1. Hf1 N1 Zr1 in Cmmm: a learned potential, harmonic, at constant volume, on a structure that the potential relaxed and DFT didn't constant-volume heat capacity C_V at 298 K (MLIP, harmonic approximation) 62.4 J/(mol K)